Computed values

According to r2SCAN with the coupling to phonons, V5Ga2C3 [R-3m] has a linear specific heat coefficient γel (r2SCAN, incl. any SOC correction) of 14.17 mJ/(mol K²). At the r2SCAN with the coupling to phonons level, Li2Nb3O6 [P63/mcm] (spin-orbit: if heavy) shows a linear specific heat coefficient γel (r2SCAN, incl. any SOC correction) of 8.72 mJ/(mol K²). According to Eliashberg theory (on r2SCAN's linear response, with PBEsol's spin-orbit correction), TiTaC2 [R-3m] has a linear specific heat coefficient γel (r2SCAN, incl. any SOC correction) of 4.12 mJ/(mol K²), an anisotropic Eliashberg Tc (r2SCAN, with any spin-orbit correction) of 3.5 K, an electron-phonon coupling strength of 0.53, an isotropic Eliashberg Tc (r2SCAN, SOC-corrected where applicable) of 3.2 K, a relative width of the superconducting gap distribution on the Fermi surface in r2SCAN, with any spin-orbit coupling correction of 39 % and a London magnetic penetration depth of the defect-free crystal (r2SCAN plus any SOC correction) of 39 nm. According to Eliashberg theory (on r2SCAN's linear response, with PBEsol's spin-orbit correction), ZrBi [Cmcm] has a linear specific heat coefficient γel (r2SCAN, incl. any SOC correction) of 4.59 mJ/(mol K²), an anisotropic Eliashberg Tc (r2SCAN, with any spin-orbit correction) of 0.8 K, an electron-phonon coupling strength of 0.46, a superconducting critical temperature Tc from the isotropic Eliashberg equations of 0.6 K, a London magnetic penetration depth of the defect-free crystal (r2SCAN plus any SOC correction) of 131 nm and a ξ_clean (r²SCAN, incl. spin-orbit coupling correction, if any) of 367 nm. At the r2SCAN with the coupling to phonons level, Y5ZnS4 [I4/m] shows a linear specific heat coefficient γel (r2SCAN, incl. any SOC correction) of 8.94 mJ/(mol K²). According to r2SCAN with the coupling to phonons, ScZr2 [Cmcm] has a linear specific heat coefficient γel (r2SCAN, incl. any SOC correction) of 8.08 mJ/(mol K²). At the r2SCAN with the coupling to phonons level, Ti2V7Ag3Cd4 [P4/mmm] (spin-orbit: if heavy) shows a linear specific heat coefficient γel (r2SCAN, incl. any SOC correction) of 113.51 mJ/(mol K²). At the r2SCAN with the coupling to phonons level, NiZnAs [F-43m] (spin-orbit: if heavy) shows a linear specific heat coefficient γel (r2SCAN, incl. any SOC correction) of 6.35 mJ/(mol K²).